double perovskite Sr2SmSbO6 by HSE06 => optical dielectric constant 3.61, real part of the refractive index 1.90, refractive index anisotropy (Δn) 0.009, normal-incidence reflectance below the band gap 0.096, electronic polarisability 16.1 Å³ per formula unit
Y3MoO6 (R-3) by HSE06 => optical dielectric constant 3.91, real part of the refractive index 1.98, refractive index anisotropy (Δn) 0.019, normal-incidence reflectance below the band gap 0.108, electronic polarisability 16.7 Å³ per formula unit
Cu2HgSiTe2S2 (No. 5) by r2SCAN => optical dielectric constant 10.9, vibrational part of the static dielectric constant 4.53, real part of the refractive index 3.30, refractive index anisotropy (Δn) 0.145, normal-incidence reflectance below the band gap 0.286, electronic polarisability 34.2 Å³ per formula unit
ZrGeTe3Se (No. 36) by r2SCAN and r2SCAN+rVV10 => optical dielectric constant 11.3, vibrational part of the static dielectric constant 2.92, real part of the refractive index 3.37, refractive index anisotropy (Δn) 0.486, normal-incidence reflectance below the band gap 0.294, electronic polarisability 32.4 Å³ per formula unit
NiRhNbO6 (No. 102) by r2SCAN+U and HSE06 => optical dielectric constant 11.3, vibrational part of the static dielectric constant 70.5, real part of the refractive index 3.35, refractive index anisotropy (Δn) 0.142, normal-incidence reflectance below the band gap 0.292, electronic polarisability 17.9 Å³ per formula unit
ABW-type CsAlSiO4 by r2SCAN => optical dielectric constant 2.51, vibrational part of the static dielectric constant 4.33, real part of the refractive index 1.59, refractive index anisotropy (Δn) 0.001, normal-incidence reflectance below the band gap 0.051, electronic polarisability 9.18 Å³ per formula unit [lab value: CsAlSiO4 (phase not stated): refractive index 1.574 (at 589 nm, optically isotropic)]
monoclinic RbTaO3 (C2/m) by r2SCAN => optical dielectric constant 3.47, vibrational part of the static dielectric constant 12.5, real part of the refractive index 1.86, refractive index anisotropy (Δn) 0.153, normal-incidence reflectance below the band gap 0.091, electronic polarisability 8.98 Å³ per formula unit
VOF (Pmn21) by r2SCAN+U and HSE06 (remark: has imaginary modes) => optical dielectric constant 4.13, real part of the refractive index 2.03, refractive index anisotropy (Δn) 0.169, normal-incidence reflectance below the band gap 0.116, electronic polarisability 4.02 Å³ per formula unit, highest longitudinal-optic (LO) polar mode frequency 792 cm^-1
Ag2MgGeO4 (I-4) by HSE06 => optical dielectric constant 3.62, real part of the refractive index 1.90, refractive index anisotropy (Δn) 0.036, normal-incidence reflectance below the band gap 0.097, electronic polarisability 12.2 Å³ per formula unit
AgPd2F5 (No. 12) by r2SCAN and HSE06 => optical dielectric constant 3.23, real part of the refractive index 1.80, refractive index anisotropy (Δn) 0.070, normal-incidence reflectance below the band gap 0.081, electronic polarisability 11.7 Å³ per formula unit, highest longitudinal-optic (LO) polar mode frequency 559 cm^-1
Ba2CrNbS6 (No. 12) by HSE06 => optical dielectric constant 8.93, real part of the refractive index 2.99, refractive index anisotropy (Δn) 0.255, normal-incidence reflectance below the band gap 0.248, electronic polarisability 40.0 Å³ per formula unit
KNa2CuO2 (No. 107) by HSE06 => optical dielectric constant 2.94, real part of the refractive index 1.71, refractive index anisotropy (Δn) 0.016, normal-incidence reflectance below the band gap 0.069, electronic polarisability 9.41 Å³ per formula unit
cobalt metaborate (No. 15) by r2SCAN+U and HSE06 => optical dielectric constant 3.36, vibrational part of the static dielectric constant 5.47, real part of the refractive index 1.83, refractive index anisotropy (Δn) 0.029, normal-incidence reflectance below the band gap 0.086, electronic polarisability 5.80 Å³ per formula unit
In2Se2S (No. 12) by HSE06 => optical dielectric constant 6.60, real part of the refractive index 2.57, refractive index anisotropy (Δn) 0.310, normal-incidence reflectance below the band gap 0.193, electronic polarisability 21.1 Å³ per formula unit
CsZr2(AsO4)3 (R-3c) by HSE06 => optical dielectric constant 2.97, real part of the refractive index 1.72, refractive index anisotropy (Δn) 0.045, normal-incidence reflectance below the band gap 0.071, electronic polarisability 28.1 Å³ per formula unit
MgIn2HfO6 (No. 146) by r2SCAN => optical dielectric constant 4.06, vibrational part of the static dielectric constant 9.55, real part of the refractive index 2.02, refractive index anisotropy (Δn) 0.060, normal-incidence reflectance below the band gap 0.113, electronic polarisability 14.6 Å³ per formula unit